DFT results

We ran DFT-r2SCAN on SrPd3As (P4/nmm) and found that its electric field gradient V_zz at Sr is -0.50 ×10²¹ V/m², its strontium electric field gradient (EFG) asymmetry parameter is 0.00, its size of the Sr NMR quadrupolar coupling C_Q is 3.71 MHz, its maximum strontium nuclear quadrupole resonance (NQR) frequency is 0.618 MHz, its electric field gradient V_zz at As is -0.30 ×10²¹ V/m² and its arsenic electric field gradient (EFG) asymmetry parameter is 0.00. When the V_{O} defect in M-type LuTaO4 (at (0.25, 0.47, 0.22), Wyckoff 8f) is calculated with r²SCAN with HSE06 band edges, the unpaired electron number in the q = +2 state is 0.00, the unpaired electron number in the q = +1 state is 1, the unpaired electron number in the q = 0 state is 0.00 and the unpaired electron number in the q = -1 state is 1. When K3Pm3ThSe8 (R-3m) is calculated with DFT-HSE06 (remark: 4f levels left out), the calculated smallest direct gap is 2.74 eV, the calculated band gap with SOC is 2.59 eV and the calculated smallest same-k valence-to-conduction gap with SOC is 2.59 eV. We ran r²SCAN+rVV10 on Fr2Se2 (Immm) and found that its hull distance is 37 meV per atom, its calculated density is 5.08 g/cm3 and its formation enthalpy with spin-orbit coupling is -1.066 eV atom⁻¹. When chalcopyrite CuGaSe2 is calculated with rVV10, the formation energy from the elements is -0.44 eV atom⁻¹. In the lab, it shows a formation enthalpy of -316.6 kJ/mol, or -0.8203 eV/atom. When SnTe(111) (Fm-3m) deposited on BaSi2O5(100) (Pnma) is calculated with r²SCAN+rVV10, the work of separation is 0.601 J/m^2, the minimum atom–atom distance between film and substrate is 2.64 angstrom and the interfacial dipole is 2.16 eV. When Ba2BiMnS5 (Cmc21) (temperature: 300 K) is calculated with r²SCAN+rVV10, the phononic part of the thermal conductivity for heat flow along the crystallographic a axis is 2.0 W/m-K, the LTC along the b-axis is 0.65 W/m-K and the c-axis phonon thermal conductivity k_ph is 0.72 W/m-K. When TiRhCuGa (F-43m) is calculated with DFT-r2SCAN, the calculated density is 8.549 g/cm3, the average nearest-neighbor distance ⟨d_NN⟩ is 2.617 angstrom, the lattice constant a is 6.043 angstrom and the mean distance between the gallium site and the 8 closest atoms is 2.617 angstrom. When Y3Sc3NiTe2 (P-62m) is calculated with DFT-r2SCAN, the total spin mag. moment incl. SO coupling is 0.60 μB per formula unit. When Ta5RuPt4 (P4/mmm) is calculated with DFT-r2SCAN, the cell volume per atom is 16.1 Å³/atom. We ran HSE12s on GeSi3C3Sn (Cm) (+1% biaxial strain in the (010) plane, other dimensions held) and found that its calculated E_gap is 0.59 eV. We ran DFT-r2SCAN on the (F_{i} + S_{O}) complex in m-HfO2 (remark: S_O–F_i(+5) can rearrange into a lower defect; the host may rearrange around S_O–F_i(+5); S_O–F_i(+5) may not be converged; S_O–F_i(+3) can rearrange into a lower defect; S_O–F_i can rearrange into a lower defect; the host may rearrange around S_O–F_i(+3)) and found that its transition level ε(5+/3+) measured from the VBM is 0.53 eV. When the (112) surface of BaGeSb2 (I-42d) is calculated with DFT-r2SCAN, the E_surf is 0.42 J/m^2. We ran DFT-HSE06 on SnVO4 (Cmmm) and found that its highest V on-site moment magnitude within atom-centered spheres is 0.82 μB. When Ni8N (Fm-3m) is calculated with DFT-PBEsol, the C44 is 90.05 GPa, the largest local magnetic moment (spin contribution) is 0.619 μB, the VRH Poisson's ratio is 0.351, the longitudinal sound speed in the polycrystalline material is 6.098 km s⁻¹, the v_t (polycrystal) is 2.921 km s⁻¹ and the Debye temperature from elastic wave velocities is 453.8 K. When BaAuSn2Ge (I4mm) is calculated with DFT-r2SCAN, the d_NN(Au–Ge) is 2.58 angstrom, the d_NN(Au–Sn) is 2.81 angstrom and the d_NN(Ba–Sn) is 3.62 angstrom. When FeIrAl2 (P4/mmm) is calculated with DFT-r2SCAN, the DOS at E_F with SOC is 0.15 per eV per atom and the cohesive energy E_c including the spin-orbit interaction is 5.15 eV atom⁻¹. When SrAgSeCl (P4/nmm) is calculated with DFT-PBEsol, the lowest Γ-point phonon frequency excluding acoustic modes (imaginary reported as negative) is 38.21 cm^-1. We ran r²SCAN+rVV10 shifted to the HSE06 gap on Ca2AtBr3 (R-3m) and found that its refractive index at 589 nm (E ⊥ c) is 1.89 and its refractive index n in the crystallographic c direction at λ = 589 nm is 1.88. We ran DFT-HSE06 on the XPS O 1s signal of TaSbO4 (Pnna) and found that its core-level-to-VBM binding energy difference is 527.38 eV. When Ba2PdAg (P4/mmm) is calculated with DFT-r2SCAN, the Im ε_inter at ħω = 3 eV is 11 and the Im ε_inter at ħω = 5 eV is 4.9. When CdGa2O4 (P-42m) is calculated with SevenNet-l3i5 (machine-learned potential), the formation energy from the elements is -1.57 eV atom⁻¹. In the lab, CdGa2O4 (Fd-3m) shows a formation enthalpy of -1355 kJ/mol (298 K). When YSb3S6 (P21/m) is calculated with r²SCAN+rVV10, the formation energy from the elements is -0.84 eV atom⁻¹. When Ce8FeS17 (C2/m) is calculated with DFT-r2SCAN, the net spin moment is 0.00 μ_B/atom. When Ba2Zn (I4/mmm) is calculated with OFR2, the density of states within about 0.2 eV of the Fermi energy is 1.010 states/eV per atom and the mean Fermi velocity ⟨v_F⟩ is 4.115 10⁵ m/s. We ran r²SCAN+rVV10 on Mg3Al6Mo4Se6S14 (P3) and found that its cell volume per atom is 21.0 Å³/atom. When La2In8Sn (P4/mmm) is calculated with DFT-r2SCAN, the ⟨V_Bader⟩(La) is 23.9 Å³, the ⟨V_Bader⟩(In) is 28.6 Å³ and the ⟨V_Bader⟩(Sn) is 32.4 Å³. When NaLiCdO2 (C2/m) is calculated with DFT-r2SCAN, the K_0 is 74 GPa. We ran DFT-r2SCAN on Ba2CuO3 (Immm) and found that its density of states within about 0.4 eV of the Fermi energy is 0.133 states/eV per atom and its ω_max(Γ) of the simulation cell is 464.1 cm^-1. We ran DFT-r2SCAN on Sr2NiSi2 (C2/m) and found that its orbital-resolved DOS at E_F for Sr 4d (eV⁻¹ per Sr atom) is 0.48, its orbital-resolved DOS at E_F for Ni 3d (eV⁻¹ per Ni atom) is 0.52 and its orbital-resolved DOS at E_F for Si 3p (eV⁻¹ per Si atom) is 0.50. We ran DFT-r2SCAN on Sr2MgAu2 (C2/m) and found that its K_0 is 36 GPa. We ran DFT-r2SCAN on Sc8As3PSe3 (R-3m) and found that its occupation n_3d per Sc atom is 1.9, its mean energy of the filled scandium 3d states measured from the Fermi level is -2.83 eV, its occupation n_4s per As atom is 1.6, its mean energy of the filled arsenic 4s states measured from the Fermi level is -11.58 eV, its occupation n_4p per As atom is 4.1 and its mean energy of the filled arsenic 4p states measured from the Fermi level is -3.41 eV.